When beta-TiFeH (space group Pmma) is calculated with r2SCAN meta-GGA, the Curie temperature T<sub>C</sub> is 724 K, the mean-field ordering temperature is 880 K, the T<sub>CW</sub> is 880 K and the spin-wave bandwidth is 719 meV.
We ran r2SCAN meta-GGA on Cs<sub>3</sub>KHg<sub>2</sub>F<sub>9</sub> (space group P-3m1) and found that its Curie temperature T<sub>C</sub> is 112 K, its mean-field ordering temperature is 298 K and its T<sub>CW</sub> is 264 K.
When InMoO4 (space group P21/c) is calculated with r²SCAN+U, the Curie temperature T<sub>C</sub> is 48 K, the mean-field ordering temperature is 94 K, the T<sub>CW</sub> is 94 K, the spin-wave bandwidth is 99 meV, the spin-wave stiffness is 65 meV Å² and the exchange stiffness is 0.36 pJ/m.
When SrAg<sub>2</sub>CrF<sub>8</sub> (space group P2/m) is calculated with r2SCAN meta-GGA, the Curie temperature T<sub>C</sub> is 77 K.
We ran r2SCAN meta-GGA on Sr<sub>2</sub>MgTcO<sub>6</sub> (space group Fm-3m) and found that its Curie temperature T<sub>C</sub> is 304 K, its mean-field ordering temperature is 395 K, its T<sub>CW</sub> is 395 K and its spin-wave bandwidth is 284 meV.
When MgIn<sub>2</sub>VO<sub>6</sub> (space group P1) is calculated with r²SCAN+U, the Curie temperature T<sub>C</sub> is 6.4 K, the mean-field ordering temperature is 10 K, the T<sub>CW</sub> is 10 K, the spin-wave bandwidth is 9.4 meV, the spin-wave stiffness is 12 meV Å² and the exchange stiffness is 0.04 pJ/m.
We ran r²SCAN+U on ordered Na<sub>0.5</sub>Li<sub>0.5</sub>MnF<sub>3</sub> (space group R3) and found that its Curie temperature T<sub>C</sub> is 51 K, its mean-field ordering temperature is 70 K, its T<sub>CW</sub> is -69 K and its spin-wave bandwidth is 7.3 meV.
When BaMo<sub>2</sub>(PO<sub>4</sub>)<sub>3</sub> (space group R-3c) is calculated with r2SCAN meta-GGA, the Curie temperature T<sub>C</sub> is 97 K, the mean-field ordering temperature is 125 K, the T<sub>CW</sub> is 125 K and the spin-wave bandwidth is 44 meV.
When VK₂RbBr₆ (space group R3) is calculated with r²SCAN+U+rVV10, the Curie temperature T<sub>C</sub> is 1.3 K, the mean-field ordering temperature is 1.7 K, the T<sub>CW</sub> is 1.7 K, the spin-wave bandwidth is 0.84 meV, the spin-wave stiffness is 3.9 meV Å² and the exchange stiffness is 0.01 pJ/m.
We ran r2SCAN meta-GGA on V5Mn4Rh (space group P4/mmm) (remark: may be wrong, to judge by measurements) and found that its Curie temperature T<sub>C</sub> is 2590 K, its mean-field ordering temperature is 3650 K, its T<sub>CW</sub> is -6040 K and its spin-wave bandwidth is 913 meV.
We ran r2SCAN meta-GGA on Ti3TeSe6 (space group P-3m1) and found that its Curie temperature T<sub>C</sub> is 58 K, its mean-field ordering temperature is 83 K and its T<sub>CW</sub> is 83 K.
We ran r2SCAN meta-GGA on CaY<sub>2</sub>RhO<sub>6</sub> (space group P2<sub>1</sub>/c) and found that its Curie temperature T<sub>C</sub> is 19 K, its mean-field ordering temperature is 27 K, its T<sub>CW</sub> is 27 K, its spin-wave bandwidth is 26 meV, its spin-wave stiffness is 61 meV Å² and its exchange stiffness is 0.19 pJ/m.
We ran r²SCAN+U on NbVO<sub>4</sub> (space group C2) and found that its Curie temperature T<sub>C</sub> is 124 K, its mean-field ordering temperature is 205 K, its T<sub>CW</sub> is 205 K, its spin-wave bandwidth is 101 meV, its spin-wave stiffness is 97 meV Å² and its exchange stiffness is 1.1 pJ/m.
We ran r²SCAN+U+rVV10 on TlFe2Br6Cl2 (space group P-3) and found that its Curie temperature T<sub>C</sub> is 330 K, its mean-field ordering temperature is 518 K, its T<sub>CW</sub> is 518 K and its spin-wave bandwidth is 85 meV.
When Sr<sub>2</sub>MgRuO<sub>6</sub> (space group R-3) is calculated with r2SCAN meta-GGA, the Curie temperature T<sub>C</sub> is 184 K, the mean-field ordering temperature is 265 K, the T<sub>CW</sub> is 265 K and the spin-wave bandwidth is 116 meV.
We ran r2SCAN meta-GGA on Ti<sub>5</sub>WMn<sub>6</sub> (space group Cmmm) and found that its Curie temperature T<sub>C</sub> is 542 K, its mean-field ordering temperature is 638 K, its T<sub>CW</sub> is 638 K and its spin-wave bandwidth is 344 meV.
We ran r2SCAN meta-GGA on CaAg<sub>3</sub>Ni<sub>4</sub>O<sub>12</sub> (space group Im-3) and found that its Curie temperature T<sub>C</sub> is 470 K, its mean-field ordering temperature is 648 K, its T<sub>CW</sub> is 648 K and its spin-wave bandwidth is 954 meV.
When NaV2Cl8 (space group C2/m) is calculated with r2SCAN meta-GGA, the Curie temperature T<sub>C</sub> is 51 K, the mean-field ordering temperature is 74 K, the T<sub>CW</sub> is 74 K and the spin-wave bandwidth is 46 meV.
We ran r2SCAN meta-GGA on AgAlCr<sub>4</sub>Se<sub>8</sub> (space group F-43m) and found that its Curie temperature T<sub>C</sub> is 112 K, its mean-field ordering temperature is 339 K, its T<sub>CW</sub> is 339 K, its spin-wave bandwidth is 78 meV, its spin-wave stiffness is 60 meV Å² and its exchange stiffness is 0.96 pJ/m.
We ran r2SCAN meta-GGA on Ba<sub>2</sub>ScSnO<sub>6</sub> (space group Fm-3m) and found that its Curie temperature T<sub>C</sub> is 130 K, its mean-field ordering temperature is 169 K, its T<sub>CW</sub> is 169 K and its spin-wave bandwidth is 785 meV.
When RaMn<sub>2</sub>O(PO<sub>4</sub>)<sub>2</sub> (space group C2) is calculated with r²SCAN+U, the Curie temperature T<sub>C</sub> is 18 K, the mean-field ordering temperature is 135 K, the T<sub>CW</sub> is 135 K and the spin-wave bandwidth is 34 meV.
When Mg<sub>2</sub>MnHfO<sub>6</sub> (space group R3) is calculated with r²SCAN+U, the Curie temperature T<sub>C</sub> is 7.0 K, the mean-field ordering temperature is 8.8 K, the T<sub>CW</sub> is 8.8 K, the spin-wave bandwidth is 3.0 meV, the spin-wave stiffness is 9.9 meV Å² and the exchange stiffness is 0.11 pJ/m.
When ZnV<sub>2</sub>S<sub>4</sub> (space group Ima2) is calculated with r2SCAN meta-GGA, the Curie temperature T<sub>C</sub> is 343 K, the mean-field ordering temperature is 627 K, the T<sub>CW</sub> is 627 K, the spin-wave bandwidth is 324 meV, the spin-wave stiffness is 262 meV Å² and the exchange stiffness is 3.3 pJ/m.
We ran r²SCAN+U on NiPtF<sub>6</sub> (space group R-3) and found that its Curie temperature T<sub>C</sub> is 11 K, its mean-field ordering temperature is 12 K, its T<sub>CW</sub> is 12 K, its spin-wave bandwidth is 5.2 meV, its spin-wave stiffness is 21 meV Å² and its exchange stiffness is 0.18 pJ/m. In the lab, it shows a Curie temperature of 8 K and a Curie-Weiss temperature of 4 K (LiSbF6 type).